DFT results

crystal & space group & system & theory & remark & result \\
\hline
R-3m Bi2Te2S(0001) on R-3m Sb2Te3(0001) & - & - & r2SCAN+rVV10 with HSE06 band edges & - & valence offset (film less substrate) -0.523 eV; conduction offset (film less substrate) -0.501 eV \\
(100)-oriented AgIn2PSe2 surface & #119 & 6.3 Å film & MACE-MPA-0 (machine-learned potential) & - & surface energy 0.41 J/m2 \\
(010)-oriented RbAuSeS2 surface & #15 & 12.4 Å film & LDA & - & surface ionization energy 4.49 eV \\
Ce2SbS5Br & #14 & - & HSE06 & - & calculated band gap 2.67 eV \\
CsAgPuCl6 & P-31c & - & r2SCAN+rVV10 shifted to the HSE06 gap & - & refractive index at long wavelengths 1.75; electronic permittivity 3.08; refractive index at 589 nm 1.87; birefringence at long wavelengths 0.086; birefringence at 589 nm 0.320; onset of direct absorption at 1 per μm 1.86 eV \\
Sc3PdAu2In3 & P-62m & - & r2SCAN & - & interband ε2 (0.5 eV) 9.8; interband ε2 (0.75 eV) 20; interband ε2 (1 eV) 30; interband ε2 (1.25 eV) 30; interband ε2 (1.5 eV) 26; interband ε2 (2 eV) 28 \\
Sr2Ag2SeTeF2 & #35 & - & rev-vdW-DF2 & doubtful: it includes the strain energy of another functional's geometry & formation energy -2.04 eV/atom \\
CaY2Pt2Au & I4mm & - & r2SCAN+D3(BJ)-ATM & - & density of states within about 0.4 eV of the Fermi level 0.523 states/eV per atom \\